Calculated properties

At the DFT-LDA level, 1T-hafnium diselenide (P-3m1, No. 164) shows a unit cell volume of 69.60 Å³, a number of atoms in the cell of 3 and a volume per atom of 23.20 Å³. According to TPSSh, stannite MgCu2SnS4 has a unit cell volume of 333.5 Å³ and a number of atoms in the cell of 16. At the DFT (PBE) level, magnesium sulfide (MgS) (R3m, No. 160) shows a unit cell volume (hexagonal axes) of 1108 Å³, a number of atoms in the cell of 48 and a volume per atom of 23.09 Å³. At the r2SCAN+rVV10 level, Cu2AgAu7AlO2 (P3m1, No. 156) shows a unit cell volume of 189.3 Å³ and a number of formula units Z of 1.